Simulation summary

Hf2MoPt (P4/mmm) was studied in mBEEF, where its conventional cell volume equals 69.73 Å³ and its number of atoms in the cell equals 4.

the lithium titanium tin oxide Li4TiSnO6 (C2/m, no. 12) was studied in SevenNet-0 (machine-learned potential), where its conventional cell volume equals 244.5 Å³, its number of formula units Z equals 2 and its volume per atom equals 10.19 Å³.

Cs2BeSiS4 (F222) was studied in PBE, where its conventional cell volume (64 atoms) equals 1926 Å³.

Within r²SCAN, LaScAg2Cd2P4 (P3m1) is found to have a conventional cell volume (20 atoms) of 419.0 Å³.